First-principles data

At the r2SCAN level, Sc2CoNi (Fm-3m, No. 225) shows an interband ε2 (0.5 eV) of 16, an interband ε2 (0.75 eV) of 12, an interband ε2 (1 eV) of 13, an interband ε2 (1.25 eV) of 17, an interband ε2 (1.5 eV) of 23 and an interband ε2 (2 eV) of 12.
At the r2SCAN level, Nb5Ru6Ga (C2/m, No. 12) shows an interband ε2 (0.5 eV) of 60, an interband ε2 (0.75 eV) of 34, an interband ε2 (1 eV) of 34, an interband ε2 (1.25 eV) of 36, an interband ε2 (1.5 eV) of 34 and an interband ε2 (2 eV) of 32.
According to r2SCAN, FeH3 (Pm-3m) has an interband ε2 (0.5 eV) of 17, an interband ε2 (0.75 eV) of 21, an interband ε2 (1 eV) of 29, an interband ε2 (1.25 eV) of 25, an interband ε2 (1.5 eV) of 17 and an interband ε2 (2 eV) of 10.
At the r2SCAN level, BaLaRh2N2 (P-4m2, No. 115) shows an interband ε2 (0.5 eV) of 12, an interband ε2 (0.75 eV) of 15, an interband ε2 (1 eV) of 13, an interband ε2 (1.25 eV) of 11, an interband ε2 (1.5 eV) of 7.8 and an interband ε2 (2 eV) of 7.5.
According to r2SCAN+rVV10, Hf3Bi2Te2 (C2/m, No. 12) has an interband ε2 (0.5 eV) of 22, an interband ε2 (0.75 eV) of 14, an interband ε2 (1 eV) of 14, an interband ε2 (1.25 eV) of 14, an interband ε2 (1.5 eV) of 13 and an interband ε2 (2 eV) of 11.
At the r2SCAN level, EuIr4B4 (P42/n) shows an interband ε2 (3 eV) of 14 and an interband ε2 (5 eV) of 9.2.
According to r2SCAN, Nb5WMo6 (Immm, No. 71) has an interband ε2 (3 eV) of 21 and an interband ε2 (5 eV) of 21.
According to r2SCAN, Ca2NiSn8 (P4/mmm, No. 123) has an interband ε2 (3 eV) of 11 and an interband ε2 (5 eV) of 4.9.
At the r2SCAN level, Ca3Pd2 (R-3) shows an interband ε2 (3 eV) of 5.6 and an interband ε2 (5 eV) of 3.6.
According to r2SCAN, Sc2CoRh (P4/mmm) has an interband ε2 (0.5 eV) of 70, an interband ε2 (0.75 eV) of 54, an interband ε2 (1 eV) of 34, an interband ε2 (1.25 eV) of 21, an interband ε2 (1.5 eV) of 20 and an interband ε2 (2 eV) of 15.
At the r2SCAN level, Pd3Au2In8 (Cmmm, No. 65) shows an interband ε2 (3 eV) of 9.0 and an interband ε2 (5 eV) of 4.1.
According to r2SCAN, CaLaNi6Pd2B2 (P6/mmm) has an interband ε2 (3 eV) of 14 and an interband ε2 (5 eV) of 6.6.
According to r2SCAN, LaAu2In (P6_3/mmc, No. 194) has an interband ε2 (3 eV) of 10 and an interband ε2 (5 eV) of 7.1.
According to r2SCAN, NbW5 (Cmmm, No. 65) has an interband ε2 (3 eV) of 20 and an interband ε2 (5 eV) of 21.
At the r2SCAN level, Hf3WAl8 (R3m, No. 160) shows an interband ε2 (0.5 eV) of 88, an interband ε2 (0.75 eV) of 39, an interband ε2 (1 eV) of 35, an interband ε2 (1.25 eV) of 28, an interband ε2 (1.5 eV) of 24 and an interband ε2 (2 eV) of 24.
At the r2SCAN level, HfTi2AgN (P4/mmm, No. 123) shows an interband ε2 (3 eV) of 11 and an interband ε2 (5 eV) of 8.2.